Simulation summary

## Fm-3m Pt(111) on Pm-3m TiRu(111)
r²SCAN+rVV10 results
interfacial work of separation: 5.51 J m-2
smallest cross-interface atomic separation: 2.47 Å
contact potential difference V_CPD: 2.29 eV

## Fm-3m MgS(100) on I-42m Cu2CdGeSe4(001)
r²SCAN+rVV10 results
interfacial work of separation: 0.40 J m-2
smallest cross-interface atomic separation: 2.34 Å
interfacial dipole shift: -0.65 eV